Computed values

RbAuS (Cmcm), (110) surface
functional: r²SCAN+rVV10
specific surface energy: 0.3 J m⁻²

Fe5B2Sb (I4/mcm), (001) surface
functional: r²SCAN
specific surface energy: 0.9 J m⁻²

triclinic CuAl₂SiO₆(212) surface (No. 1)
functional: r²SCAN+U
specific surface energy: 1.4 J m⁻²

trigonal Zr₆Sn₁₆TaMoO₄₈(10-11) surface (No. 162)
functional: r²SCAN
specific surface energy: 1.2 J m⁻²

hexagonal LaIrSn(21-30) surface (No. 189)
functional: r²SCAN
specific surface energy: 1.2 J m⁻²

Zr3P (Cmcm), (131) surface
functional: r²SCAN
specific surface energy: 1.9 J m⁻²

Sc2Cu2Sn (Cmmm), (110) surface, 15.8 Å film
functional: DFT-LDA
remark: doubtful: it includes the strain energy of another functional's geometry
specific surface energy: 1.6 J m⁻²

tetragonal HfAuIn(110) surface (No. 139), 9.5-Å-thick slab
functional: HSE12
remark: doubtful: it includes the strain energy of another functional's geometry
specific surface energy: 1.2 J m⁻²

tetragonal La₅As₄H(100) surface (No. 87)
functional: r²SCAN
specific surface energy: 0.8 J m⁻²

one-dimensional long-period superstructure PdCu₃(100) surface (No. 123)
functional: r²SCAN
specific surface energy: 1.8 J m⁻²

ScTi5N3 (Pmn21), (010) surface
functional: r²SCAN
specific surface energy: 2.6 J m⁻²

Y3Au4Ga7 (C2/m), (31-1) surface
functional: r²SCAN
specific surface energy: 1.1 J m⁻²